Formula, Space group, System, Functional, Result
LiCdBi, Pnma, start: HSE06, G0W0 from HSE06 with spin-orbit coupling, "G₀W₀ margin of the topological class 0.45 eV; E_inv (G0W0, negative for inverted bands) -0.45 eV; persistent inversion energy in the single-shot GW approximation -0.45 eV"
K2ZnSn, P6_3/mmc, start: HSE06, G0W0 from HSE06 with spin-orbit coupling, "G₀W₀ margin of the topological class 0.04 eV; E_inv (G0W0, negative for inverted bands) 0.04 eV"